Q: What does r²SCAN+rVV10 give for amorphous Sn$_{23.1}$Zn$_{15.4}$O$_{61.5}$ (remark: a learned potential made the glass)?
A: The ρ is 6.38 g/cc.